| compound | space group | case | method | remark | result |
|---|---|---|---|---|---|
| ordered Mg0.8Zn0.2Se | R3m | Li_{Zn} | r2SCAN+rVV10 with HSE06 band edges | further charges may be stable | emission bandwidth at 300 K for electron capture by a center of charge 0 0.45 eV |
| Sc2WRh9 | P4/mmm | - | DFT-r2SCAN | - | absorptive part of the interband relative permittivity at 3 eV 28; absorptive part of the interband relative permittivity at 5 eV 8.6 |
| Mg2HgS3 | Fdd2 | - | r2SCAN+rVV10, for one domain at 0 K | - | absolute value of the piezoelectric charge constant d33 along the c axis 0.2 pC/N |
| La2Au2Cu | C2/m | - | r2SCAN+SOC | - | mean density of states in a window of roughly ±0.2 eV centred on EF 0.718 states/eV per atom |
| HgBeSe2 | Pna21 | Hg on Se's site, site 4a at 0.11 0.15 0.6, in the growth that favours it most | r2SCAN with HSE06 band edges | - | E_form at the VBM (q = +2) -0.34 eV; E_form at the VBM (q = 0) 2.36 eV; E_form at the VBM (q = -1) 4.26 eV; E_form at the VBM (q = -2) 6.24 eV; E_form at the VBM (q = -3) 8.91 eV |
| Y6MnAl2 | P-62m | - | DFT-r2SCAN | - | E_form -0.2 eV/atom |
| MnFe14Co | Cmmm | uniaxial strain ε = -1% along [100] | DFT-PBEsol | - | atomic volume 11 A^3/atom |
| Ba2MgAu | R3m | - | r2SCAN+rVV10 | - | elastic stiffness C11 28.3 GPa; elastic stiffness C12 22.3 GPa; elastic stiffness C13 8.8 GPa; elastic stiffness C33 17.6 GPa; elastic stiffness C44 5.3 GPa; elastic stiffness C14 1.7 GPa |